Crystal, Symmetry, Case, observed, Theory, Calculated energy band gap [eV]
barium palladium oxide (BaPd2O4), P21/m, -, -, PBEsol, 0.52
W-Ir-Pt-Ag compound W4Ir2PtAg, Pmm2, biaxially strained by +0.5% in the (001) plane, -, PBEsol, 0.00
Li3MnFe2B3O9, P1, -, -, HSE06, 3.54
In2SeCl4, I4/mmm, -, -, SCAN+rVV10, 1.51
rubidium ruthenium oxide (RbRuO4), I41/a, -, -, HSE06, 1.63
ordered Zn0.75Hg0.25S0.75Se0.25, Amm2, -, -, B1WC, 1.91
ordered In0.4Ga0.2Al0.4N, R3m, -, -, LDA, 0.87
ordered K0.5Li0.5BiF4, P-1, -, -, HSE06, 5.43
cubic perovskite SrSiO3, -, -, -, HSE06, 4.73
manganese oxide (MnO), Cmc21, biaxially strained by -2% in the (001) plane, unstrained MnO (Fm-3m): band gap 3.6 eV (298 K), TASK, 1.71
MgBiSiBO6, P21/c, -, -, HSE06, 4.81
C26H38N4O8P2, P-1, -, -, HSE06, 3.75